Computed values

formula & space group & theory & result \\
\hline
triclinic Ga$_{3}$Sb$_{3}$Te$_{4}$Se$_{2}$ & P-1, #2 & PBEsol & volume of the conventional unit cell (12 atoms) 321.2 Å³ \\
orthorhombic ScPb$_{2}$NbO$_{6}$ & Amm2, #38 & MS2 & volume of the unit cell (20 atoms) 278.7 Å³; volume per atom 13.93 Å³ \\
rhombohedral Ge$_{2}$HfTiO$_{6}$ & R3m, #160 & PBEsol & unit cell volume (hexagonal axes) 389.0 Å³; number of formula units Z 3 \\
rhombohedral Ta$_{4}$C$_{3}$P & R-3m, #166 & PET-MAD-S 1.6 (machine-learned potential) & conventional cell volume (hexagonal axes) 296.3 Å³; number of atoms in the cell 24; volume per atom 12.34 Å³ \\
monoclinic TaNb$_{3}$P$_{2}$N$_{2}$ & Cm, #8 & r2SCAN+rVV10 & unit-cell volume 213.9 Å³; number of formula units Z 2 \\
Cs4RbI5 & Immm & r2SCAN+rVV10 & cell volume (20 atoms) 1099 Å³ \\
Ga2LuAlO6 & R3 & PBEsol & volume of the conventional unit cell (hexagonal axes) 309.3 Å³; number of atoms in the cell 30 \\
trigonal AgAl & P-3m1, #164 & LDA & cell volume V (Z = 2) 63.62 Å³ \\
cubic zinc telluride & F-43m, #216 & PET-OMAD-S (machine-learned potential) & unit cell volume 224.1 Å³; number of atoms in the cell 8 \\
orthorhombic VPd$_{2}$ & Cmcm, #63 & MACE-MPA-0 (machine-learned potential) & conventional cell volume 177.0 Å³; number of formula units Z 4 \\
Cs2MgPbS4 & I-42m & LDA+SOC & volume of the unit cell 444.9 Å³; number of formula units Z 2 \\
monoclinic Sc$_{2}$FeSi$_{2}$ & C2/m, #12 & r2SCAN & volume of the unit cell (20 atoms) 322.0 Å³ \\
orthorhombic RuBi$_{2}$ & Pnnm, #58 & PET-OMat-S (machine-learned potential) & unit cell volume 148.1 Å³; number of atoms in the cell 6 \\
orthorhombic Tl$_{2}$CaO$_{4}$ & Cmcm, #63 & r2SCAN & unit cell volume 388.1 Å³; number of atoms in the cell 28 \\
rhombohedral Y$_{3}$Pt$_{4}$Ge$_{13}$ & R3c, #161 & r2SCAN & conventional cell volume (hexagonal axes) 2221 Å³; number of atoms in the cell 120 \\
hexagonal WCrAlC & P6$_{3}$mc, #186 & MACE-MPA-0 (machine-learned potential) & unit cell volume 99.26 Å³; number of formula units Z 2; volume per atom 12.41 Å³ \\
orthorhombic TaIrPtNi & Pmmm, #47 & PBEsol & cell volume V (4 atoms) 56.35 Å³ \\
trigonal CsTlSnF$_{6}$ & P312, #149 & r2SCAN & volume of the unit cell (9 atoms) 207.7 Å³ \\
trigonal Li$_{2}$PuF$_{6}$ & P-31m, #162 & r2SCAN & unit cell volume (9 atoms) 106.7 Å³; volume per atom 11.86 Å³ \\
tetragonal PtAl$_{5}$ & I4/mcm, #140 & SG4 & volume of the unit cell 399.6 Å³; number of formula units Z 4 \\
Nb8TeSe3 & I4mm & r2SCAN+D3(BJ) & volume of the unit cell 470.9 Å³; number of atoms in the cell 24; volume per atom 19.62 Å³ \\
orthorhombic MoGeSi & Fdd2, #43 & PBEsol & volume of the unit cell (Z = 8) 337.7 Å³ \\
trigonal RbZr$_{3}$C$_{2}$O$_{2}$ & P3m1, #156 & r2SCAN & unit cell volume (8 atoms) 113.9 Å³ \\
monoclinic SrCaAl$_{2}$Si$_{2}$O$_{8}$F$_{2}$ & C2, #5 & SevenNet-0+D3(BJ) (machine-learned potential) & unit-cell volume 358.4 Å³; number of formula units Z 2 \\